{"compound": "Co2PtRh12", "space_group": "I4/m", "method": "HSE12s", "remark": "another spin order may be lower", "total magnetic moment [μB per formula unit]": 21.51}
{"compound": "Ti3Ru3AsP2", "space_group": "P-62c", "method": "r2SCAN+rVV10", "total magnetic moment [μB/formula unit]": 0.00}
{"compound": "TaPt2", "space_group": "Cmcm", "method": "r²SCAN", "net moment per formula unit [μB]": 0.00}
{"compound": "Sr2TiFeO6", "space_group": "P4/mmm", "method": "GGA-PBEsol", "net moment [μB/formula unit]": 3.32}
{"compound": "MgNiS2", "space_group": "R-3m", "method": "r2SCAN+rVV10", "magnetic moment [μB per formula unit]": 0.00}
{"compound": "Ti6CN2", "space_group": "P-31m", "method": "r²SCAN", "remark": "doubtful; another spin order may be lower", "magnetic moment per formula unit [μB]": 1.80}
{"compound": "Al2SiSe", "space_group": "I-42d", "method": "rev-vdW-DF2", "magnetic moment [μB/formula unit]": 0.00}
{"compound": "Ba2MnVO6", "space_group": "Pmm2", "method": "GGA-PBEsol", "remark": "another spin order may be lower", "total magnetic moment [μB per formula unit]": 3.53}